Calculated properties

Ba2Zn2Ge (C2/m); r²SCAN; Ba 5p electron count per atom (filled states): 6.0; barycentre of the filled part of the Ba 5p band referenced to the Fermi energy: -13.97 eV; Zn 3d electron count per atom (filled states): 10; barycentre of the filled part of the Zn 3d band referenced to the Fermi energy: -7.23 eV; Ge 4s electron count per atom (filled states): 1.8; barycentre of the filled part of the Ge 4s band referenced to the Fermi energy: -7.93 eV